Computed values

r2SCAN meta-GGA predicts that LaTaVGe2 (I-4m2) has an electric field gradient V$_{zz}$ at La of -9.69 ×10²¹ V/m², an asymmetry parameter of the electric field gradient at La of 0.01, a magnitude of the La quadrupole coupling constant of 48.2 MHz, a maximum lanthanum nuclear quadrupole resonance (NQR) frequency of 10.3 MHz, an electric field gradient V$_{zz}$ at Ta of 3.49 ×10²¹ V/m² and an asymmetry parameter of the electric field gradient at Ta of 0.21.